With SevenNet-0 (machine-learned potential), we obtain for TiHfAu [P4/nmm] (remark: doubtful: it relaxed to a cell whose proportions differ from the given one's by over 8%) a softest optical mode frequency at q = 0 (negative if unstable) of 49.92 cm-1.
Calculations on the cobalt ruthenium silicide Co2RuSi2 [I4/mmm] with PBEsol yield a softest optical mode frequency at q = 0 (negative if unstable) of 27.60 cm-1.
With PBEsol, we obtain for the tantalum hafnium boride Ta2HfB6 [P6/mmm] a softest optical mode frequency at q = 0 (negative if unstable) of 165.5 cm-1, a phonon-induced electrical resistivity parallel to the basal plane at 300 K of 7.556 micro-ohm cm, a ρc (phonon-limited, 300 K) of 7.348 micro-ohm cm, a λep of 0.473 and an electron mean free path at 300 K of 11.44 nm.
Calculations on the lanthanum gold zinc antimonide LaAuZnSb2 [P3m1] with r²SCAN yield a softest optical mode frequency at q = 0 (negative if unstable) of 54.50 cm-1.
Calculations on TiMoPd4 intermetallic [C2/m] with r²SCAN yield a softest optical mode frequency at q = 0 (negative if unstable) of 111.0 cm-1.
Calculations on Ag5Sn intermetallic [P-62m] ((0001)-plane biaxial strain: +2%, cell clamped out of plane) with PBEsol yield a softest optical mode frequency at q = 0 (negative if unstable) of 65.16 cm-1.
Calculations on MoMnIrNi intermetallic [Pmmm] with r²SCAN (remark: doubtful) yield a softest optical mode frequency at q = 0 (negative if unstable) of 138.8 cm-1.
With PBEsol, we obtain for Ge2Sn2S3Se [R3m] a softest optical mode frequency at q = 0 (negative if unstable) of 34.75 cm-1.
With PBEsol, we obtain for the strontium platinum oxide SrPt2O6 [P-31m] a softest optical mode frequency at q = 0 (negative if unstable) of 120.2 cm-1.
Calculations on Ca2N2Cl [C2/c] with PET-OMAD-S (machine-learned potential) yield a softest optical mode frequency at q = 0 (negative if unstable) of 90.16 cm-1.
With PBEsol, we obtain for Mg5Sb [Cmmm] a softest optical mode frequency at q = 0 (negative if unstable) of 81.86 cm-1.
Calculations on K2ThSnSeS3 [Pm] with PBEsol yield a softest optical mode frequency at q = 0 (negative if unstable) of 39.67 cm-1, an average ε∞ of 6.236 and a n_avg (long-wavelength limit, mean over directions) of 2.497.
With PET-MAD-S 1.6 (machine-learned potential), we obtain for zinc-blende indium monoantimonide (under uniaxial strain of +1.2% in the [110] direction) a softest optical mode frequency at q = 0 (negative if unstable) of 173.0 cm-1.
With r2SCAN+rVV10, we obtain for Zr3S5Se [R3] a softest optical mode frequency at q = 0 (negative if unstable) of 65.52 cm-1.
With PBEsol, we obtain for ZnO [P3m1] (-2.4% biaxial strain in the (0001) plane) a softest optical mode frequency at q = 0 (negative if unstable) of 52.00 cm-1.
With rVV10, we obtain for In3Ga5Se5S3 [P3m1] a softest optical mode frequency at q = 0 (negative if unstable) of 13.17 cm-1.